Calculated properties

r²SCAN+rVV10 gives C18H18N2O [P2_1, No. 4] a volume of the unit cell of 698.1 Å³ and a number of atoms in the cell of 78.

PET-OMat-S (machine-learned potential) predicts that Fe2Co3PtNi2 [Pmmm, No. 47] has a volume of the unit cell (Z = 1) of 93.58 Å³.

PBEsol gives Hf4AuC2S [P-6m2] a volume of the unit cell (8 atoms) of 122.0 Å³.

r2SCAN predicts that Ca2Mg [P4/mmm] has a volume of the unit cell of 211.9 Å³ and a number of atoms in the cell of 6.